compound	theory	linear-in-k spin-splitting parameter of the valence band edge from r²SCAN [eV Å]	valley splitting energy at the top of the valence band with the r2SCAN meta-GGA [meV]
defect chalcopyrite ZnGa2Te4	r2SCAN with spin-orbit coupling	0.11	0.000